1. pyrite-type PdSb2: LDA volume of the conventional unit cell 268.4 Å³, number of atoms in the cell 12
2. CeCsFeSe3 in Cmcm, No. 63: r2SCAN+rVV10 unit cell volume 744.7 Å³, number of atoms in the cell 24, volume per atom 31.03 Å³
3. Ra2FePdO6 in C2/m: r2SCAN+U unit cell volume 305.0 Å³, number of atoms in the cell 20
4. C14 MgCo2 in P63/mmc: r2SCAN unit-cell volume 158.3 Å³, number of atoms in the cell 12
5. Rh5ScSi2Y2 in P4/mbm, No. 127: r2SCAN cell volume (Z = 2) 334.6 Å³
6. HfV3C4 in C2/m: PBE unit cell volume (Z = 2) 158.3 Å³
7. CFLaN2 in Cmcm, No. 63: r2SCAN unit-cell volume (20 atoms) 265.4 Å³, volume per atom 13.27 Å³
8. GeO6TeTl2 in R3, No. 146: r2SCAN+rVV10 unit cell volume (hexagonal axes) 491.1 Å³, number of formula units Z 3
9. BiKO2 in Fdd2, No. 43: r2SCAN+rVV10 unit cell volume 581.4 Å³, number of formula units Z 8
10. K3Mn2Sb3O12 in P1: r2SCAN+U unit cell volume 306.6 Å³, number of atoms in the cell 20
11. HgIn2Se3 in Pmma, No. 51: r2SCAN+rVV10 unit cell volume (12 atoms) 373.7 Å³, volume per atom 31.14 Å³
12. CaK2Se4Zn2 in C2/m, No. 12: r2SCAN+rVV10 cell volume (Z = 2) 470.9 Å³, volume per atom 26.16 Å³
13. Bi3In5O12 in Ia-3d, No. 230: r2SCANh unit cell volume 2301 Å³, number of formula units Z 8
14. Cu2SiTe4Zn in Aem2, No. 39: PBEsol cell volume (Z = 4) 830.5 Å³, volume per atom 25.95 Å³
15. BiTaO4 in I41/a: r2SCAN unit-cell volume (24 atoms) 320.9 Å³
16. Li8Ge in I4/mmm: mBEEF volume of the conventional unit cell 304.8 Å³, number of formula units Z 2
17. FeSe in P4/nmm, No. 129: LDA (remark: doubtful) unit cell volume (4 atoms) 69.66 Å³
18. GaTaO4 in F-43m: r2SCAN volume of the unit cell (24 atoms) 598.9 Å³, volume per atom 24.95 Å³
19. cubic Ge2Lu2O7: r2SCAN unit-cell volume (Z = 8) 945.5 Å³
20. Cd4SeSTe2 in Pm: MACE-MPA-0 (machine-learned potential) unit-cell volume 518.5 Å³, number of atoms in the cell 16
21. BiGaO3 in Pm-3m: PBEsol unit-cell volume 57.18 Å³, number of formula units Z 1
22. AgCa2YSe4 in Cmmm: r2SCAN volume of the conventional unit cell 403.8 Å³, number of atoms in the cell 16
23. AlGaLa6Tl4 in C2/m, No. 12: PET-OMat-S (machine-learned potential) volume of the unit cell 728.3 Å³, number of formula units Z 2
24. Hg3Mg2STe4 in Cm, No. 8: PBE unit cell volume 666.7 Å³, number of formula units Z 2
25. Al3O2SY9 in P-3m1, No. 164: PET-OMat-S (machine-learned potential) conventional cell volume (Z = 1) 344.7 Å³
26. La2MgNbO6 in R-3, No. 148: PBEsol unit-cell volume (hexagonal axes) 375.1 Å³, number of formula units Z 3
27. CdNb2Ti in Cmm2, No. 35: r2SCAN+rVV10 cell volume (8 atoms) 145.0 Å³, volume per atom 18.12 Å³
28. Ti3IrBe3Si2 in P-62m: r2SCAN volume of the unit cell (9 atoms) 116.0 Å³, volume per atom 12.89 Å³
29. La2PPt8 in Amm2, No. 38: PET-OMAD-S (machine-learned potential) unit cell volume 403.1 Å³, number of formula units Z 2
30. In3AlN3P in Pm: PET-OMat-S (machine-learned potential) volume of the unit cell (8 atoms) 133.9 Å³
31. Al7Pt5 in Amm2, No. 38: SG4 cell volume (24 atoms) 356.7 Å³
32. ordered K0.5Na0.5CdP in Pmma, No. 51: r2SCAN+rVV10 unit cell volume 298.6 Å³, number of atoms in the cell 12